Computed values

With r2SCAN with HSE06 band edges, we obtain for an Y3Si5/Si(100) Schottky junction, with segregated Cl (remark: this method failed its lab check) an n-SBH of 0.49 eV and a p-SBH of 0.63 eV.